RbTl2RuF8 (P2/m)
functional: r²SCAN shifted to the HSE06 gap
calculated energy difference ΔE (absorption onset minus band gap): 0.02 eV
lowest photon energy with direct absorption coefficient α$_{dir}$ ≥ 10 μm⁻¹: 1.29 eV
α at 589 nm (direct transitions only): 8.0 per μm
ideal PCE at 0.5 μm absorber thickness (direct transitions only): 28.0 %

La2MoSiO8 (P21/c)
functional: HSE06
calculated E$_{gap}$: 4.15 eV

hexagonal Al$_3$CoGd$_3$Ge$_2$ (P-62m, hexagonal)
functional: r2SCAN
ΔE$_f$: -0.72 eV atom⁻¹

monoclinic Na$_2$S$_3$ (C2/c, monoclinic)
functional: r2SCAN
EFG V$_{zz}$ (Na): 0.69 ×10²¹ V/m²
electric field gradient asymmetry η at the sodium nucleus: 0.15
size of the Na NMR quadrupolar coupling C$_Q$: 1.73 MHz
highest Na NQR frequency: 0.868 MHz

Ca2Pt4Al3 (Cmce)
functional: r2SCAN
V/N: 17.8 Å^3/atom

tetragonal PdFe$_3$Ti$_4$ (P4/mmm, tetragonal), neutral vacancy on the iron sublattice (site 2 of 3), 32-atom supercell, referenced to the pure elements
functional: MACE-MPA-0 (machine-learned potential)
formation energy: 1.63 eV

rhombohedral ZnMg$_4$Se$_5$ (R3m, rhombohedral), at a pressure of 3 GPa
functional: BLYP
V/N: 25.6 Å^3/atom

GdPa2O6 (Immm)
functional: r2SCAN
absorptive part of the interband relative permittivity at 3 eV: 0.14
absorptive part of the interband relative permittivity at 5 eV: 6.1